[HSE06 hybrid DFT] ScVPt2Sn2 (space group Pmn21), (010) surface, ending in ScSn over Pt, from the bulk band edges: surface ionization energy = 4.03 eV